Calculated properties

Crystal	Space group	Functional	Result
Cu2O(SO4)	I41/amd, tetragonal	r2SCAN+U	cell volume (32 atoms) 349.1 Å³; volume per atom 10.91 Å³
α-quartz SiO2	P3221, trigonal	PET-OMat-S (machine-learned potential)	unit-cell volume 119.6 Å³; number of formula units Z 3